Q: What does r²SCAN give for BaCuAsF [P4/nmm]?
A: The field gradient Vzz (Ba) is -1.56 ×10²¹ V/m², the field gradient's asymmetry (Ba) is 0.00, the quadrupole coupling size (Ba) is 8.93 MHz, the highest NQR line (Ba) is 4.46 MHz, the field gradient Vzz (Cu) is -0.24 ×10²¹ V/m² and the field gradient's asymmetry (Cu) is 0.00.